Calculated properties

* Ti8Ni2CuAg (I4/mmm): optPBE-vdW cell volume V 375.5 Å³, number of atoms in the cell 24, volume per atom 15.64 Å³
* calcite-type indium borate: hybrid DFT (HSE06) unit cell volume (hexagonal axes) 314.4 Å³, number of formula units Z 6
* Ir2SnPb3 (Pn-3m): PET-OMAD-S+D3(BJ) (machine-learned potential) conventional cell volume (12 atoms) 269.5 Å³, volume per atom 22.46 Å³
* MgAg2SiTe4 (I-42m): hybrid DFT (HSE06) volume of the unit cell (Z = 2) 501.4 Å³, volume per atom 31.34 Å³
* TaNbP2 (Cm): PET-OMat-S (machine-learned potential) cell volume V 256.7 Å³, number of formula units Z 4
* CaAu2 (P6/mmm): DFT (r2SCAN) cell volume (3 atoms) 67.77 Å³, volume per atom 22.59 Å³
* Y3Ru (Pnma): DFT (r2SCAN) unit cell volume (16 atoms) 429.6 Å³
* MnFeCo20Cu2 (Amm2): DFT (r2SCAN) (remark: doubtful) cell volume V (48 atoms) 525.8 Å³
* Na2ScO6Cl (R-3): DFT (PBEsol) unit cell volume (hexagonal axes) 302.1 Å³, number of atoms in the cell 30, volume per atom 10.07 Å³
* C8H9BrN2O3 (P-1): SevenNet-0+D3(BJ) (machine-learned potential) (remark: doubtful: it relaxed to a cell whose proportions differ from the given one's by over 8%) unit cell volume (46 atoms) 487.8 Å³
* Si3C (Pmn21): AM05 unit cell volume (8 atoms) 116.8 Å³
* ReAu3Cu (C2/c): hybrid DFT (HSE06) (remark: doubtful) volume of the conventional unit cell (Z = 4) 324.3 Å³